Calculated properties

## C12H14N4O6Hg (P-1)
rVV10 results
volume of the conventional unit cell: 360.5 Å³
number of atoms in the cell: 37

## Ta<sub>2</sub>NbSiC<sub>4</sub> (P3m1, #156)
DFT (r2SCAN) results
volume of the conventional unit cell (8 atoms): 105.4 Å³

## Hf<sub>6</sub>Sn<sub>2</sub>C<sub>5</sub> (R-3m, #166)
r2SCAN+rVV10 results
volume of the conventional unit cell (hexagonal axes, 39 atoms): 578.0 Å³

## Pt3Cu2 (R-3m)
DFT (r2SCAN) results
volume of the conventional unit cell (hexagonal axes): 209.5 Å³
number of formula units Z: 3
volume per atom: 13.97 Å³

## rock-salt HfN (Fm-3m, #225)
BLYP results
volume of the conventional unit cell (8 atoms): 97.54 Å³

## Sc<sub>2</sub>MgGeSi (Cmmm, #65)
DFT (PBE) results
volume of the conventional unit cell (Z = 4): 382.2 Å³
volume per atom: 19.11 Å³

## Pb<sub>2</sub>Sb<sub>2</sub>O<sub>5</sub> (P-3m1, #164)
DFT (LDA) results
volume of the conventional unit cell (Z = 1): 142.1 Å³

## MoB2 (P63/mmc)
MACE-MPA-0 (machine-learned potential) results
volume of the conventional unit cell: 111.3 Å³
number of formula units Z: 4
volume per atom: 9.272 Å³

## ScTiIn (Cmcm)
DFT (r2SCAN) results
volume of the conventional unit cell: 251.4 Å³
number of atoms in the cell: 12

## B1 ZrC
MACE-MPA-0 (machine-learned potential) results
volume of the conventional unit cell: 105.8 Å³
number of formula units Z: 4

## Tl<sub>2</sub>Pb<sub>2</sub>Te<sub>3</sub> (I-4, #82)
DFT (LDA) results
volume of the conventional unit cell (Z = 4): 873.0 Å³
volume per atom: 31.18 Å³

## BaAuZn<sub>2</sub>Ge (I4mm, #107)
DFT (r2SCAN) results
volume of the conventional unit cell (10 atoms): 220.2 Å³
volume per atom: 22.02 Å³

## chalcopyrite ZnSiAs<sub>2</sub> (I-42d, #122)
DFT (PBEsol) results
volume of the conventional unit cell: 342.1 Å³
number of atoms in the cell: 16

## Zr<sub>2</sub>Pt<sub>2</sub>GaBi (I-42d, #122)
DFT (r2SCAN) results
volume of the conventional unit cell (24 atoms): 512.4 Å³

## Fe2ZnSi (P4/mmm)
PET-OMat-S (machine-learned potential) results
volume of the conventional unit cell: 45.78 Å³
number of formula units Z: 1

## ZrTiPd (Amm2, #38)
DFT (r2SCAN) results
volume of the conventional unit cell: 433.9 Å³
number of atoms in the cell: 24
volume per atom: 18.08 Å³

## Al<sub>4</sub>PAs<sub>2</sub>Sb (Cm, #8)
GFN1-xTB (tight binding) results
volume of the conventional unit cell (16 atoms): 356.9 Å³

## SnGe<sub>3</sub>S<sub>6</sub>SeTe (R3m, #160)
DFT (r2SCAN) results
volume of the conventional unit cell (hexagonal axes): 798.5 Å³
number of atoms in the cell: 36

## MgAl<sub>2</sub>SnN<sub>4</sub> (I-42m, #121)
DFT (r2SCAN) results
volume of the conventional unit cell: 192.2 Å³
number of atoms in the cell: 16

## AlSbO<sub>4</sub> (P6<sub>3</sub>mc, #186)
DFT (PBE) results
volume of the conventional unit cell: 289.1 Å³
number of formula units Z: 2

## GeSi<sub>2</sub>O<sub>6</sub> (C2, #5)
rigid-ion Morse (force field) results
volume of the conventional unit cell (Z = 2): 247.4 Å³

## TaMnIrRh (I-4m2, #119)
DFT (r2SCAN) results
remark: doubtful: it relaxed to a cell whose proportions differ from the given one's by over 8%
volume of the conventional unit cell (Z = 2): 120.1 Å³
volume per atom: 15.01 Å³

## Hf<sub>3</sub>TiRh<sub>2</sub> (P4mm, #99)
DFT (LDA) results
volume of the conventional unit cell: 101.1 Å³
number of formula units Z: 1

## SiTeS (P2<sub>1</sub>/c, #14)
DFT (PBEsol) results
volume of the conventional unit cell (Z = 4): 347.4 Å³
volume per atom: 28.95 Å³